Computed values

Within r²SCAN, a-Nb78Ge22 (remark: a learned potential made the glass; this method failed its lab check) is found to have a total thermal conductivity at 300 K of 5.44 W/(m K), an electronic thermal conductivity at 300 K of 4.75 W/(m K) and a vibrational thermal conductivity at 300 K of 0.69 W/(m K).